Computed values

SnTaO3 in #5, C interstitial
functional: a hydrogen-like model (on r2SCAN's band mass)
remark: a hydrogen-like estimate
defect's donor level, below the conduction-band bottom: 0.00 eV
defect's deepest level, from the nearer band edge: 0.02 eV

BiNbO4 in Pnna, interstitial Cl
functional: r2SCAN, against HSE06's band edges
defect's donor level, below the conduction-band bottom: 2.78 eV
defect's acceptor level, above the valence-band top: 1.57 eV
defect's deepest level, from the nearer band edge: 1.57 eV

Li2SrSn2Te4 in R-3m, interstitial H
functional: r2SCAN, against HSE06's band edges
defect's donor level, below the conduction-band bottom: 1.10 eV
defect's acceptor level, above the valence-band top: 0.56 eV
defect's deepest level, from the nearer band edge: 0.56 eV
formation energy of interstitial H⁺ at the valence-band top: 1.16 eV

Sc3TiRh4BiTe3 in #215, H interstitial
functional: r2SCAN+rVV10, against HSE06's band edges
defect's donor level, below the conduction-band bottom: 0.64 eV
defect's acceptor level, above the valence-band top: 0.49 eV
defect's deepest level, from the nearer band edge: 0.49 eV
formation energy of interstitial H⁺ at the valence-band top: 1.39 eV